ordered RhIn0.2Al0.8 (No. 123) was studied in PET-OMAD-S (machine-learned potential), where its unit cell volume (10 atoms) equals 137.4 Å³ and its volume per atom equals 13.74 Å³.
Within r2SCAN+rVV10, SrScCuTe3 (No. 11) is found to have a cell volume of 341.9 Å³ and a number of atoms in the cell of 12.
ordered In0.5Al0.5Sb (No. 21) was studied in PBEsol, where its cell volume V (8 atoms) equals 198.9 Å³.
Within PBEsol+D3(BJ), Li2ZnCl2Br2 (No. 65) is found to have a cell volume V of 270.0 Å³ and a number of atoms in the cell of 14.
hcp Cd was studied in PBE+D3, where its conventional cell volume equals 44.35 Å³ and its number of atoms in the cell equals 2.
Within r2SCAN, HfTaF6 (No. 225) (remark: doubtful: a missing or small moment may come from starting with too little spin, or none) is found to have a cell volume V (32 atoms) of 559.7 Å³.
Ag (No. 225) was studied in EAM (force field), where its cell volume equals 68.40 Å³ and its number of atoms in the cell equals 4.
Rb3AuI4 (Cmmm) was studied in r2SCAN, where its unit cell volume equals 797.2 Å³ and its number of atoms in the cell equals 16.
Within revPBE, diamond cubic Si (No. 227) is found to have a unit cell volume (8 atoms) of 164.5 Å³ and a volume per atom of 20.56 Å³.
HfMoN2 (No. 123) was studied in SevenNet-0 (machine-learned potential), where its volume of the unit cell (4 atoms) equals 43.89 Å³.
MgPb2SSe2 (No. 156) was studied in HSE06, where its volume of the conventional unit cell (6 atoms) equals 152.2 Å³.
Sn3CdO4 (Cm) was studied in LDA (remark: doubtful: it relaxed to a cell whose proportions differ from the given one's by over 8%), where its unit cell volume (16 atoms) equals 244.7 Å³.
ordered In0.5Ga0.5P (No. 8) was studied in PET-OMat-S (machine-learned potential), where its unit cell volume equals 564.6 Å³ and its number of atoms in the cell equals 24.
Within r2SCAN+SOC, Pb2HgSeTe2 (P-3m1) is found to have a unit cell volume (Z = 1) of 184.0 Å³ and a volume per atom of 30.66 Å³.
Ba3ZrPbSnO9 (Amm2) was studied in PBE, where its volume of the conventional unit cell (Z = 2) equals 458.0 Å³.
TlInP2Se6 (No. 2) was studied in r2SCAN+rVV10, where its volume of the conventional unit cell equals 533.0 Å³ and its number of atoms in the cell equals 20.
Within PBEsol, CoPtNi5 (No. 160) is found to have a cell volume (hexagonal axes) of 237.8 Å³ and a number of atoms in the cell of 21.
AlSnN (No. 156) was studied in r2SCAN+rVV10, where its volume of the unit cell (78 atoms) equals 1224 Å³.
Within rev-vdW-DF2, PtGa8Ge3Br32 (C2/m) is found to have a volume of the unit cell of 2857 Å³, a number of formula units Z of 2 and a volume per atom of 32.47 Å³.
C2H4FNS (P-1) was studied in rev-vdW-DF2 (remark: doubtful: two programs disagree under rev-vdW-DF2), where its conventional cell volume equals 199.6 Å³ and its number of atoms in the cell equals 18.
Within r2SCAN+D3(BJ), VSe2H (No. 160) is found to have a cell volume V (hexagonal axes) of 178.7 Å³ and a number of atoms in the cell of 12.
Mn2FeCoN4 (I-4) was studied in SevenNet-0 (machine-learned potential), where its unit cell volume equals 155.3 Å³ and its number of atoms in the cell equals 16.
Within SevenNet-l3i5 (machine-learned potential), SrCaSnPbO6 (No. 82) is found to have a unit-cell volume (20 atoms) of 283.0 Å³.
Within HSE06, GaAl3N3P (No. 8) is found to have a unit-cell volume of 205.0 Å³ and a number of formula units Z of 2.